Task: estimate the r²SCAN result for NO2Ti2 (Immm, No. 71).
Answer: energy relative to competing phases 5 meV per atom and density of states at the Fermi energy 0.28 per eV per atom

Task: estimate the r²SCAN result for MoBe3 (Pm-3m).
Answer: energy relative to competing phases 42 meV per atom and density of states at the Fermi energy 0.18 per eV per atom

Q: What does r²SCAN give for PbHg4CdZn3Sn3O16 (P2)?
A: The energy relative to competing phases is 43 meV per atom.

Task: estimate the r²SCAN result for Zr4AlN2 (P63/mmc).
Answer: energy relative to competing phases 80 meV per atom, cohesive energy E_c 6.39 eV atom⁻¹ and density of states at the Fermi energy 0.57 per eV per atom

Task: estimate the r2SCAN+rVV10 result for Bi2LaNaO2Ti2 (P4/nmm, No. 129) (remark: with spin-orbit coupling).
Answer: energy relative to competing phases 36 meV per atom

Q: What does r²SCAN give for Ba4O8TeV2 (Cc, No. 9)?
A: The energy relative to competing phases is 47 meV per atom.

Task: estimate the r²SCAN result for Na23Nb8O32 (Cm, No. 8).
Answer: energy relative to competing phases 23 meV per atom